First-principles data

| Compound | Space group | Method | Result |
|---|---|---|---|
| SiGe | R3 | MACE-MPA-0 (machine-learned potential) | unit cell volume (hexagonal axes, 24 atoms) 477.3 Å³; volume per atom 19.89 Å³ |
| Zn₄SeS₃F₄ | P1 | PET-MAD-S 1.6+D3(BJ) (machine-learned potential) | volume of the unit cell 230.3 Å³; number of formula units Z 1 |
| CuGa₃ | Cmmm | DFT-PBEsol | unit cell volume 124.7 Å³; number of formula units Z 2 |
| TaNiAl₂ | I4/mmm | PET-OMat-S (machine-learned potential) | conventional cell volume 118.8 Å³; number of atoms in the cell 8 |
| Sn₂GeSe₆ | C2/m | r2SCAN+D3(BJ) | unit cell volume 451.8 Å³; number of atoms in the cell 18; volume per atom 25.10 Å³ |
| La2IrCuSb4 | P-4m2 | revPBE | cell volume V (Z = 1) 210.9 Å³; volume per atom 26.36 Å³ |
| Hf₂NiSi₂ | C2/m | DFT-r2SCAN | unit cell volume (Z = 4) 309.2 Å³ |
| HgBa₂CdO₄ | P4/mmm | DFT-PBEsol | unit cell volume 161.9 Å³; number of formula units Z 1; volume per atom 20.24 Å³ |
| VMo2Cr | F-43m | DFT-r2SCAN | volume of the unit cell (Z = 4) 228.0 Å³ |
| Zn₂Fe₇O₁₂ | Cm | r2SCAN+U | volume of the conventional unit cell (Z = 4) 903.8 Å³ |
| InAl3As4 | P-4m2 | DFT-PBE | cell volume (8 atoms) 199.3 Å³ |
| BeCdHg2Te4 | I-4 | DFT-HSE06 | unit cell volume 503.7 Å³; number of formula units Z 2; volume per atom 31.48 Å³ |
| Ti₂ZnN | P6₃/mmc | TM | volume of the unit cell 103.4 Å³; number of formula units Z 2 |
| YH | P4/mmm | DFT-PBE | unit cell volume (8 atoms) 140.9 Å³ |
| NiRhH₂ | P4/nmm | DFT-r2SCAN | volume of the conventional unit cell 58.08 Å³; number of formula units Z 2; volume per atom 7.260 Å³ |
| Li₅AgCu | Imm2 | PET-OMat-S (machine-learned potential) | unit cell volume 221.3 Å³; number of atoms in the cell 14 |
| Re₂BeSi₃ | C222 | DFT-r2SCAN | conventional cell volume 294.7 Å³; number of atoms in the cell 24 |
| BaPt₂As | I-42d | DFT-r2SCAN | volume of the conventional unit cell (16 atoms) 442.2 Å³ |
| Zn6Se4TeS | C222 | PET-MAD-S 1.6 (machine-learned potential) | conventional cell volume (Z = 2) 553.8 Å³ |
| Ta₆WPt | I4/mmm | DFT-HSE06 | cell volume (16 atoms) 276.7 Å³ |
| Pb₅C₄Ge | P3m1 | DFT-r2SCAN | cell volume V (Z = 1) 210.7 Å³ |
| Pt₄CuAl₁₀ | I4/mmm | EAM (force field) | cell volume (Z = 2) 507.8 Å³; volume per atom 16.93 Å³ |
| FePd₄ | I4/m | r2SCAN+rVV10 | unit cell volume (Z = 2) 143.4 Å³ |
| Pd₅Ag | P4/mmm | PET-OMat-S (machine-learned potential) | unit-cell volume 94.15 Å³; number of atoms in the cell 6 |